Calculated properties

c-boron nitride, complex formed by S incorporated on the N sublattice and Be incorporated on the B sublattice
functional: HSE06 hybrid DFT
net spin moment (charge 0): 0 μB

SrHo₂CuO₅ [Pnma]
functional: r²SCAN shifted to the HSE06 gap
refractive index at long wavelengths: 1.97
electronic permittivity: 3.86
refractive index at 589 nm: 2.01
birefringence at long wavelengths: 0.088
birefringence at 589 nm: 0.112
Abbe number: 28

ordered Hf₁.₅Zr₁.₅Al [R32]
functional: r2SCAN meta-GGA
magnetic moment: 0.1 μB per atom

Ti₃FeNi₁₂ [P4/mmm]
functional: r2SCAN meta-GGA
volume: 11 Å³ per atom

MnPdO₄ [P2₁/c]
functional: r²SCAN+U
energy above hull: 22 meV/atom
density: 6.33 g/cm³

Tl2AgNp2Se6 [P-1]
functional: r²SCAN+rVV10
states at Fermi level with spin-orbit coupling: 0.67 per eV per atom

amorphous Zr40Cu35Al15Ni10
functional: r2SCAN meta-GGA
remark: a learned potential made the glass; this method failed its lab check
total thermal conductivity at 300 K: 4.60 W/(m K)
electronic thermal conductivity at 300 K: 4.03 W/(m K)
vibrational thermal conductivity at 300 K: 0.57 W/(m K)

Zr₆Co₅Rh [Cmmm]
functional: r2SCAN meta-GGA
states at the Fermi level per eV per atom of its element (Zr 4d): 0.74
states at the Fermi level per eV per atom of its element (Co 3d): 0.23
states at the Fermi level per eV per atom of its element (Rh 4d): 0.23

Ba2Mg2As3 [C2/m]
functional: r²SCAN+rVV10
remark: without LO-TO splitting
highest zone-center phonon: 310 cm⁻¹

Ca₂₃PdZr₄O₃₂ [Cmmm]
functional: r²SCAN0
density: 3.70 g/cm³
energy above competing phases: 35 meV/atom

nickel(III) sulfate [R3̄]
functional: r²SCAN+U
log moment slope with log volume: 1.57
hydrostatic bulk modulus: 41.2 GPa

ZrRhGe [Pnma]
functional: r²SCAN+rVV10
magnetic moment: 0.0 μB per atom